Simulation summary

HSE06+D3 predicts that AgBaCuSiTe₄ in No. 82 has a V/N of 29 Å3/atom. r2SCAN meta-GGA gives Ca8Pd3Pt2 in Cmmm an imaginary part of the dielectric constant due to interband transitions at 0.5 eV of 29, an imaginary part of the dielectric constant due to interband transitions at 0.75 eV of 34, an imaginary part of the dielectric constant due to interband transitions at 1 eV of 35, an imaginary part of the dielectric constant due to interband transitions at 1.25 eV of 35, an imaginary part of the dielectric constant due to interband transitions at 1.5 eV of 27 and an imaginary part of the dielectric constant due to interband transitions at 2 eV of 12.